First-principles data

r²SCAN gives In3Ir2Ba (Cmcm) a theoretical band gap of 0.00 eV. r2SCAN + spin-orbit coupling predicts that holes in the valence band of Nb13CuO33 (C2/m) (remark: The undoped crystal's own electrons and holes change the coefficient by 10 μV/K or more up to 10¹⁹ per cm³ at 900 K, and the second set's often at heavier doping and lower temperature too. Those values, of which some even have their sign reversed, hang on the gap, and on giving electrons and holes the same relaxation time. r2SCAN usually makes a gap too narrow. HSE06 gives these bands a gap of 1.95 eV; The holes are so heavy that they may hop rather than move in bands, which the calculation assumes) has a 600 K Seebeck coefficient when doped to 1e+18 carriers per cubic centimeter of 658 uV/K, a 600 K Seebeck coefficient when doped to 1e+19 carriers per cubic centimeter of 463 uV/K, a 600 K Seebeck coefficient when doped to 1e+20 carriers per cubic centimeter of 262 uV/K and a 600 K Seebeck coefficient when doped to 1e+21 carriers per cubic centimeter of 60 uV/K.